Ni₈Ga (space group I4/mmm)
functional: DFT-r2SCAN
volume of the unit cell: 193.6 Å³
number of formula units Z: 2

Hg₃Ga₄I₄ (space group C2/m)
functional: r²SCAN+rVV10
volume of the unit cell (22 atoms): 724.0 Å³

BaAu₂As₂ (space group P2₁/m)
functional: PET-OMat-S (machine-learned potential)
volume of the unit cell (10 atoms): 238.1 Å³

Na₃Fe₂O₆ (space group C2)
functional: r²SCAN+U
volume of the unit cell: 251.0 Å³
number of formula units Z: 2